Y-site Mn in Y2(CN2)3 (yttrium cyanamide) (R-3c) was studied in HSE06, where its transition level above valence band (+1/0) equals 0.82 eV, its transition level below conduction band (+1/0) equals 4.40 eV, its transition level above valence band (0/-1) equals 1.60 eV and its transition level below conduction band (0/-1) equals 3.63 eV. Within r2SCAN+U+rVV10, triclinic FeRu$_{2}$(CO)$_{6}$Cl$_{6}$·8H$_{2}$O (P-1, triclinic) is found to have a nearest neighbours (H–O) of 0.96 Å, a nearest neighbours (C–O) of 1.14 Å, a nearest neighbours (Ru–C) of 1.87 Å, a nearest neighbours (Fe–O) of 2.10 Å, a nearest neighbours (H–Cl) of 2.16 Å and a nearest neighbours (Ru–Cl) of 2.42 Å. monoclinic Ca$_{2}$Ag$_{3}$F$_{8}$ (C2/m, monoclinic) was studied in r²SCAN, where its field gradient Vzz (Ca) equals -1.89 ×10²¹ V/m², its field gradient's asymmetry (Ca) equals 0.18, its quadrupole coupling size (Ca) equals 1.86 MHz and its highest NQR line (Ca) equals 0.397 MHz. orthorhombic ZrNBr (zirconium nitride bromide) (Pmmn, orthorhombic) was studied in r2SCAN+rVV10, where its mean electron mass equals 0.53 m_e. β-PrZnPO (R-3m) was studied in r²SCAN, where its static permittivity equals 18. hexagonal V$_{5}$Ga$_{4}$ (P6$_{3}$/mcm, hexagonal) was studied in r²SCAN, where its energy of formation equals -0.3 eV/atom. Within r²SCAN, cubic Sr$_{2}$MgIn (Fm-3m, cubic) is found to have a volume of 34 Å³/atom. Sn4SbSe3 (I4/mmm) was studied in r2SCAN+rVV10, where its states at Fermi level with spin-orbit coupling equals 0.32 per eV per atom. Within r²SCAN, tetragonal TiCuGeAs (P4/nmm, tetragonal) (remark: metallic, and in good metals electrons carry most of the heat) is found to have a bulk over shear modulus of 1.75, a longitudinal sound speed of 5.54 km/s, a transverse sound speed of 3.16 km/s, a mean sound speed of 3.51 km/s, a Debye temperature of 422 K and a minimum lattice thermal conductivity of 1.1 W/(m K). Within r²SCAN, Sr2(SO3)(SO4) (Cm) is found to have a hole mass (at 14° from the normal to the bc plane) of 9.7 m_e, a hole mass (along b) of 16 m_e and a hole mass (at 14° from c) of 26 m_e. La2Co2Si (R-3m) was studied in r2SCAN+rVV10 (remark: elastically unstable), where its elastic constant (C11) equals 104 GPa, its elastic constant (C12) equals 47.9 GPa, its elastic constant (C13) equals 13.2 GPa, its elastic constant (C33) equals 56.4 GPa, its elastic constant (C44) equals -3.9 GPa and its elastic constant (C14) equals 6.8 GPa. orthorhombic Lu$_{2}$GeO$_{5}$ (Pnma, orthorhombic) was studied in r²SCAN, where its mean electron mass equals 0.42 m_e.